Calculated properties

| crystal | space group | method | result |
|---|---|---|---|
| SrLaMgRuO6 | Pc, no. 7 | r2SCAN meta-GGA | modulus of elasticity in shear 79 GPa; Young's modulus E 201 GPa |
| ScAl3B4O12 | C2, no. 5 | r2SCAN meta-GGA | modulus of elasticity in shear 150 GPa; Young's modulus E 373 GPa |
| Sm3NiGaS7 | P6_3, no. 173 | r2SCAN meta-GGA | modulus of elasticity in shear 34.8 GPa; Young's modulus E 88.7 GPa; lateral contraction ratio ν 0.27; calculated density 5.25 g/cm³; hydrostatic bulk modulus 65.3 GPa; universal anisotropy index (5G_V/GR + KV/KR − 6) 0.18 |
| alpha-AgSO4 | C2/c, no. 15 | r2SCAN meta-GGA | modulus of elasticity in shear 20.9 GPa; Young's modulus E 52.3 GPa; lateral contraction ratio ν 0.25; calculated density 4.30 g/cm³; hydrostatic bulk modulus 29.7 GPa; universal anisotropy index (5G_V/GR + KV/KR − 6) 2.4 |